Computed values

We ran revPBE on Bi2IrCoO6 (P4mm, no. 99) (remark: another spin order may be lower) and found that its total magnetic moment is 3.29 μB per formula unit. When Sr2ScMoO6 (P21/c, no. 14) is calculated with DFT (r2SCAN), the total magnetic moment is 1.0 μB per formula unit. We ran DFT-PBEsol on CoCrTe4 (P21/c, no. 14) (remark: doubtful; another spin order may be lower) and found that its total magnetic moment is 1.27 μB per formula unit. When siderotil (FeSO4·5H2O) is calculated with r²SCAN+rVV10 (remark: the magnetic order is undecided), the total magnetic moment is 4.00 μB per formula unit. When La7Ag3 (P63mc, no. 186) is calculated with DFT (r2SCAN), the total magnetic moment is 0.00 μB per formula unit. When LuZr2C2N (I4/mmm, no. 139) is calculated with DFT (r2SCAN), the total magnetic moment is 0.00 μB per formula unit. When FeGa (Pm-3m, no. 221) is calculated with DFT (LDA), the total magnetic moment is 0.63 μB per formula unit. When VMoAs22Te12Se24 (P1) is calculated with r²SCAN+rVV10 (remark: the magnetic order is undecided), the total magnetic moment is 5.00 μB per formula unit. We ran DFT (r2SCAN) on BaSr6O2(O2)5 (C2/m, no. 12) and found that its total magnetic moment is 0.00 μB per formula unit. We ran DFT (r2SCAN) on Y2Co3Al9 (Cmcm, no. 63) and found that its total magnetic moment is 0.00 μB per formula unit. We ran DFT (r2SCAN) on ScVGe (I4/mmm, no. 139) and found that its total magnetic moment is 0.00 μB per formula unit. When AlTaO4 (P2/c, no. 13) is calculated with DFT (r2SCAN), the total magnetic moment is 0.00 μB per formula unit.